According to DFT (r2SCAN), Mg3MnRh3 (R-3m) has a field gradient Vzz (Mg) of 2.54 ×10²¹ V/m², a field gradient's asymmetry (Mg) of 0.09, a quadrupole coupling size (Mg) of 12.2 MHz, a highest NQR line (Mg) of 3.66 MHz, a field gradient Vzz (Mn) of 6.31 ×10²¹ V/m² and a field gradient's asymmetry (Mn) of 0.11. At the hybrid DFT (HSE06) level, NaHgReO4 (Cmcm) shows a calculated least direct gap of 3.52 eV, a calculated band gap with spin-orbit coupling of 3.35 eV and a calculated least direct gap with spin-orbit coupling of 3.52 eV. According to hybrid DFT (HSE06), Hf4Zr2C3O2 (C2) has a volume of 13.3 Å³ per atom. According to DFT (r2SCAN), NdCuAl (P-62m) has a mean interband ε2 from 800 to 2500 nm of 37. At the r²SCANh level, Zn11SnW12O48 (C2) shows an energy of formation of -2.10 eV per atom. At the r²SCAN+rVV10 with HSE06 band edges level, a film of ScB2(11-20) on Cu2ZnSnS4(100) (remark: this method failed a lab check: a barrier's change between two metals on one substrate) shows an electron barrier of 0.489 eV and a hole barrier of 0.841 eV. According to DFT (r2SCAN), Ti2PdPtGa2 (P-6m2) has a sizes of spin moments (with spin-orbit coupling, Ti) of 0.47 μB. At the PET-OMAD-S (machine-learned potential) level, HfV2N2 (Immm) shows a bulk modulus of 207 GPa. According to r²SCAN shifted to the HSE06 gap, Sr3MgGe2O8 (C2/c) has a refractive index at long wavelengths of 1.77, an electronic permittivity of 3.12, a refractive index at 589 nm of 1.79, a birefringence at long wavelengths of 0.025, a birefringence at 589 nm of 0.026 and a Abbe number of 52. At the DFT (r2SCAN) level, ScTiIn (Cmcm) shows a states at the Fermi level per eV per atom of its element (Sc 3d) of 0.56, a states at the Fermi level per eV per atom of its element (Ti 3d) of 0.71, a states at the Fermi level per eV per atom of its element (In 5s) of 0.017 and a states at the Fermi level per eV per atom of its element (In 5p) of 0.19. At the DFT (PBEsol) level, VNb4 (R-3m) (on the lattice of VMo4) shows a density of states within about 0.2 eV of the Fermi level of 1.434 states/eV per atom, a Drude plasma energy (mean over directions) of 8.077 eV, a Drude plasma energy (in the basal plane) of 7.995 eV, a Drude plasma energy (along c) of 8.239 eV, a resistivity times mean free path, ρλ (mean over directions) of 4.273 10⁻¹⁶ Ω m² and a resistivity times mean free path, ρλ (in the basal plane) of 4.327 10⁻¹⁶ Ω m². At the DFT (r2SCAN) level, the (001) surface of Ti3NbFe6Sb4 (Cmm2) shows a surface energy of 1.56 J/m². At the r²SCAN+rVV10 level, a-Ge–Te–Se (42 at.% Ge, 29 at.% Te and 29 at.% Se) (remark: a learned potential made the glass; its conductivities tend to be high) shows a Cahill-Pohl minimum thermal conductivity at 300 K of 0.29 W/(m K), a Cahill-Pohl minimum thermal conductivity at high temperature of 0.30 W/(m K), a longitudinal speed of sound of 2.46 km/s and a transverse speed of sound of 1.35 km/s. At the DFT (PBEsol) level, the Vac_V (q = 0) defect in MgVCo2 (P4/mmm) (32-atom cell) shows a density of states within about 0.4 eV of the Fermi level of 0.817 states/eV per atom, a spin polarisation near the Fermi level of 3.69 %, a net spin moment of the cell of 2.811 μB and a largest spin moment on one atom of 0.229 μB. According to DFT (r2SCAN), the (011) face of MoTe2O7 (P21/c) (top layer a half-occupied layer of O, then Te) has an outer atoms move out from slab middle (O) of 0.16 Å. According to DFT (r2SCAN), CaFe2Ga9 (P6/mmm) has an energy of formation of -0.18 eV per atom. At the DFT (r2SCAN) level, Mn2Ru (Cmcm) shows a magnetisation of 0.026 T and a spin polarisation at Fermi level of 14 %. According to HSE06+BSE, Ba2GaNbO6 (Fm-3m) has a binding energy of the lowest direct exciton of 0.827 eV and a refractive index at 589 nm with excitons of 2.270. At the r²SCAN+rVV10 level, AgMn2Te4 (Fd-3m) shows a log moment slope with log volume of 0.72 and a hydrostatic bulk modulus of 53.0 GPa. According to r²SCAN+U, BaCaMnF7 (P21/c) has an energy of formation of -3.66 eV per atom. At the DFT (r2SCAN) level, La2Ag2O5 (C2/m) (at 2 GPa) shows a lowest optical phonon at the zone centre (negative if imaginary) of 68.64 cm⁻¹. According to DFT (r2SCAN), InZr4N3 (P63/mmc) has an energy of formation of -1.59 eV per atom. At the r²SCAN+rVV10 level, ScNb3Si4Se4 (P4mm) shows a volume of 18.5 Å³ per atom. According to DFT (r2SCAN), NiRh2Ir3 (C2/c) has a plasma frequency of 5.32 eV, a rms Fermi velocity of 3.53 ×10⁵ m/s, a resistivity times mean free path of 6.98 ×10⁻¹⁶ Ω m², a lowest plasma frequency of 4.70 eV, a highest plasma frequency of 5.74 eV and a resistivity times mean free path along best axis of 6.22 ×10⁻¹⁶ Ω m². According to r²SCAN+rVV10, BaAu4Sb4 (P42/n) has a nearest neighbours (Au–Sb) of 2.68 Å and a nearest neighbours (Ba–Sb) of 3.43 Å. At the r²SCAN+rVV10 level, WMoTeSe3 (P-6m2) shows a nearest neighbours (Mo–Se) of 2.54 Å, a nearest neighbours (W–Se) of 2.54 Å and a nearest neighbours (Mo–Te) of 2.69 Å. According to r²SCAN + spin-orbit coupling, Y4C7 (P21/c) (remark: The undoped crystal's own electrons and holes change the coefficient by 10 μV/K or more up to 10¹⁹ per cm³ at 300 K, up to 10²⁰ at 600 K and up to 10²⁰ at 900 K, and the second set's often at heavier doping and lower temperature too. Those values, of which some even have their sign reversed, hang on the gap, and on giving electrons and holes the same relaxation time. r2SCAN usually makes a gap too narrow. HSE06 gives these bands a gap of 0.33 eV) has a undoped Seebeck coefficient with scattering by density of states (300 K) of -97 μV/K, a undoped Seebeck coefficient with scattering by density of states (600 K) of -77 μV/K and a undoped Seebeck coefficient with scattering by density of states (900 K) of -77 μV/K. At the DFT (r2SCAN) level, LuSc3In2F14 (Imm2) shows an onset of strong absorption (10 per μm) of 4.748 eV, a reflectance at 589 nm of 7.046 %, a refractive index at 589 nm of 1.723, an extinction coefficient at 589 nm of 0.000, a refractive index at 193 nm of 1.282 and an extinction coefficient at 193 nm of 0.772. At the DFT (r2SCAN) level, KTl3(SeO3)2 (C2/m) shows an energy above hull of 12 meV/atom, a cohesive energy of 3.51 eV/atom, a density of 6.33 g/cm³ and a formation energy with spin-orbit coupling of -1.033 eV/atom. According to DFT (r2SCAN), the V_Ge (q = 0) defect in La3Rh4Ge4 (Immm) (site 4i at 0 0 0.45, Ge-rich) has a unrelaxed formation energy of 2.36 eV and a change of net moment of 0.0 μB. At the HSE06 + spin-orbit coupling level, p-type transport in SnICl (Pnma) shows a Seebeck coefficient at 600 K (doping 1e+18 per cm³) of 738 μV/K, a Seebeck coefficient at 600 K (doping 1e+19 per cm³) of 540 μV/K, a Seebeck coefficient at 600 K (doping 1e+20 per cm³) of 342 μV/K and a Seebeck coefficient at 600 K (doping 1e+21 per cm³) of 150 μV/K. According to DFT (PBEsol), Zn3S2Te (I-4m2) has a calculated smallest direct gap of 1.125 eV.